{"compound": "CaSnPb3S5", "space_group": "Imm2", "method": "r2SCAN", "remark": "doubtful: the cell and its end members may not have kept one structure", "ΔE_mix vs. Immm CaPb4S5 and Immm CaSn4S5 [meV atom⁻¹]": 3.993}